Task: estimate the r2SCAN+U result for Cu3VO5 (P-1).
Answer: conventional cell volume (18 atoms) 189.5 Å³